First-principles data

Formula  Functional  Remark  Electron barrier [eV]  Hole barrier [eV]
YGa6 on SiGe(001)  r2SCAN with HSE06 band edges  this method failed its lab check  0.35  0.68
HfN–GaN(10-10) interface  r2SCAN with HSE06 band edges  this method failed its lab check  0.13  3.02